First-principles data

When Sn substituting for Si (5-fold site) in Sr2Au4ZnSi3 in C222 (1 in 9) is calculated with SOGGA11, the density of electronic states g(E) within roughly 0.4 eV on either side of the Fermi level is 0.385 states/eV per atom.

When zirconium on the titanium site (Zr$_{Ti}$) in Ti$_2$TaSn in #131 (1 in every 16 substituted) is calculated with HSE06 hybrid DFT, the density of electronic states g(E) within roughly 0.4 eV on either side of the Fermi level is 1.096 states/eV per atom.

We ran mBEEF on ZrNbAl4 in P6/mmm and found that its density of electronic states g(E) within roughly 0.4 eV on either side of the Fermi level is 0.707 states/eV per atom.

We ran r2SCAN meta-GGA on gallium on the indium site (Ga$_{In}$) (next to 2 In, 6 La and 4 Rh) in La$_2$Rh$_2$In$_3$ in #12 (Ga doping level: 16.7%) and found that its density of electronic states g(E) within roughly 0.4 eV on either side of the Fermi level is 0.606 states/eV per atom.